- alpha-Ge: GFN1-xTB (tight binding) cell volume V (8 atoms) 195.2 Å³